Computed values

[DFT-HSE06] AlMnW (space group I4mm, no. 107): cell volume V = 80.06 Å³, number of atoms in the cell = 6, volume per atom = 13.34 Å³
[AM05] TaRhPt (space group Imm2): cell volume V (Z = 2) = 90.63 Å³
[r2SCAN+rVV10] YTl₂RbI₆ (space group R3, no. 146): cell volume V (hexagonal axes) = 1394 Å³, number of atoms in the cell = 30, volume per atom = 46.48 Å³
[SOGGA] NbV5Ni2 (space group P-4m2): cell volume V = 102.6 Å³, number of atoms in the cell = 8
[DFT-r2SCAN] ZnLaSbO (space group P4/nmm, no. 129): cell volume V = 171.7 Å³, number of formula units Z = 2
[r2SCAN+rVV10] LiCdIn3As4 (space group P-4m2): cell volume V = 230.0 Å³, number of formula units Z = 1, volume per atom = 25.55 Å³
[DFT-PBEsol] Sn₃Cu₇ (space group C2/m, no. 12): cell volume V = 292.4 Å³, number of formula units Z = 2
[DFT (LDA)] NaAlSi (space group P4/nmm): cell volume V (Z = 2) = 119.3 Å³
[DFT-r2SCAN] Sn₂PtIrSr (space group P4/nmm, no. 129): cell volume V (10 atoms) = 228.8 Å³
[DFT-r2SCAN] Ta₂BaNaO₆ (space group P6₃/mmc, no. 194): cell volume V = 542.4 Å³, number of formula units Z = 4
[DFT-PBEsol] Al₆InP₅As₂ (space group Imm2, no. 44): cell volume V = 610.0 Å³, number of formula units Z = 2, volume per atom = 21.79 Å³
[PET-OMat-S+D3(BJ) (machine-learned potential)] Ga3Al2Sb5 (space group R3m): cell volume V (hexagonal axes) = 868.4 Å³, number of formula units Z = 3
[r2SCAN+rVV10] SiTeSe (space group Cc, no. 9): cell volume V (12 atoms) = 354.5 Å³
[HSE06+D3(BJ)] V2CAsP (space group P2/m): cell volume V (Z = 2) = 114.6 Å³
[EAM (force field)] CoPt2Ni9 (space group P-3m1): cell volume V = 134.8 Å³, number of atoms in the cell = 12, volume per atom = 11.23 Å³
[DFT-PBEsol] ordered Zn₀.₂₅Hg₀.₇₅S (space group P4̄3m, no. 215): cell volume V = 189.8 Å³, number of atoms in the cell = 8, volume per atom = 23.72 Å³
[PET-OMat-S (machine-learned potential)] MnFeLiO₄ (space group Imma, no. 74): cell volume V (28 atoms) = 277.3 Å³
[PET-OMat-S (machine-learned potential)] PuMg2 (space group Fd-3m): cell volume V = 609.7 Å³, number of atoms in the cell = 24
[r2SCAN+rVV10] NiCs₂As₂ (space group Cmcm, no. 63): cell volume V (20 atoms) = 623.4 Å³
[r2SCAN+rVV10] Tl4SrSe3 (space group I4/mcm): cell volume V = 917.1 Å³, number of formula units Z = 4
[SCAN] AlGaInAs₃ (space group Imm2, no. 44): cell volume V = 293.6 Å³, number of formula units Z = 2
[SCAN] Pb₂Cs₂I₅Br (space group I4/mmm, no. 139): cell volume V (20 atoms) = 970.8 Å³
[DFT-r2SCAN] Bi₂O₃ (space group Fd3̄m, no. 227): cell volume V (Z = 16) = 1451 Å³
[DFT-PBEsol] SnPbSe₂ (space group P4/nmm, no. 129): cell volume V = 218.1 Å³, number of formula units Z = 2, volume per atom = 27.27 Å³
[r2SCAN+rVV10] ordered Sr₀.₂₅Ca₀.₇₅O (space group Cmmm, no. 65): cell volume V = 231.8 Å³, number of atoms in the cell = 16
[DFT-r2SCAN] PdOsLu (space group P6₃/mmc, no. 194): cell volume V (6 atoms) = 103.5 Å³
[rev-vdW-DF2] Hf₄GeC₂S (space group P6̄m2, no. 187): cell volume V (8 atoms) = 122.0 Å³
[rev-vdW-DF2] HgTa₃ (space group Pm3̄n, no. 223): cell volume V (8 atoms) = 146.5 Å³
[r2SCAN+rVV10] KHTe₂O₆F₂ (space group P1, no. 1): cell volume V = 163.2 Å³, number of atoms in the cell = 12, volume per atom = 13.60 Å³
[DFT-r2SCAN] WNi2Ir (space group Cmcm): cell volume V = 202.4 Å³, number of formula units Z = 4
[DFT-r2SCAN] W₃Ta (space group Fm3̄m, no. 225): cell volume V = 258.9 Å³, number of formula units Z = 4
[r2SCAN+rVV10] C₂H₅N₉Te (space group P2₁/c, no. 14): cell volume V (Z = 4) = 808.5 Å³, volume per atom = 11.89 Å³